Compound  Space group  Theory  Result
zinc orthostannate (Zn2SnO4)  P4_122, tetragonal  r2SCAN  average linear CTE at 1000 K 9.0 ×10⁻⁶ K⁻¹; average linear CTE at 1300 K 9.1 ×10⁻⁶ K⁻¹
MnP-type ZrTe  Pnma  r2SCAN  average linear CTE at 100 K 7.3 ×10⁻⁶ K⁻¹; average linear CTE at 200 K 9.4 ×10⁻⁶ K⁻¹; average linear CTE at 300 K 10.0 ×10⁻⁶ K⁻¹; average linear CTE at 400 K 10.2 ×10⁻⁶ K⁻¹; average linear CTE at 500 K 10.3 ×10⁻⁶ K⁻¹; average linear CTE at 700 K 10.5 ×10⁻⁶ K⁻¹